Calculated properties

## monoclinic PtCo3Fe [P2_1/m]
PET-OMat-S (machine-learned potential) results
volume: 12.1 Å³ per atom

## LaSc4Ga5 [P4/mmm]
r²SCAN results
elastic stiffness constant C11: 91.8 GPa
elastic stiffness constant C12: 71.1 GPa
elastic stiffness constant C13: 64.1 GPa
elastic stiffness constant C33: 109 GPa
elastic stiffness constant C44: 66.6 GPa
elastic stiffness constant C66: 67.0 GPa